DFT-r2SCAN gives MnPd₁₄Zn in Amm2 a volume per atom of 14.8 Å^3/atom. DFT-r2SCAN gives Zr6Fe2Ir in Immm a volume per atom of 19.2 Å^3/atom.